DFT results

According to r2SCAN, Sc2InGa2 [P4/mbm] has a plasma frequency of 3.51 eV, a rms Fermi velocity of 4.02 ×10⁵ m/s, a resistivity times mean free path of 17.2 ×10⁻¹⁶ Ω m², a lowest plasma frequency of 3.25 eV, a highest plasma frequency of 3.63 eV and a resistivity times mean free path along best axis of 16.5 ×10⁻¹⁶ Ω m².
According to r2SCAN, LaSc2Ni9 [R-3m, #166] has a plasma frequency of 2.65 eV, a rms Fermi velocity of 2.13 ×10⁵ m/s, a resistivity times mean free path of 16.8 ×10⁻¹⁶ Ω m², a lowest plasma frequency of 2.51 eV, a highest plasma frequency of 2.72 eV and a resistivity times mean free path along best axis of 15.7 ×10⁻¹⁶ Ω m².